ScTa5C5 (space group C2/m)
functional: r2SCAN meta-GGA
optical dielectric constant (real part, 633 nm): 6.9
imaginary part of the dielectric constant at a wavelength of 633 nm: 16

Cs3BaNi2F9 (space group P-3m1)
functional: r²SCAN+U
formation energy: -2.94 eV atom⁻¹

In4AlPAs4 (space group Imm2)
functional: HSEsol
B0: 68 GPa

Ga2S2Te (space group R-3m)
functional: HSE06+D3(BJ)
electronic density of states near the Fermi level (within about 0.2 eV): 0.185 states/eV per atom

P31c Si3N4(10-10)/P63/mmc MoS2(0001)
functional: r²SCAN+rVV10
work of separation: 0.66 J m-2
shortest nearest-neighbour distance across the interface: 2.31 Å
dipole potential step across the interface: 0.99 eV

Hf2TaNbGe2 (space group P-4m2)
functional: HSE06 hybrid DFT
lowest zone-center optical phonon frequency (negative if imaginary): 94.45 cm⁻¹

BaCaPtO3 (space group C2/m)
functional: r2SCAN meta-GGA
elastic stiffness constant C44: 30.4 GPa
elastic stiffness constant C55: 47.9 GPa
elastic stiffness constant C66: 51.6 GPa
elastic stiffness constant C15: 27.5 GPa
elastic stiffness constant C25: 2.1 GPa
elastic stiffness constant C35: 1.6 GPa

TiNiCu (space group I4mm)
functional: r2SCAN meta-GGA
D(EF): 0.43 per eV per atom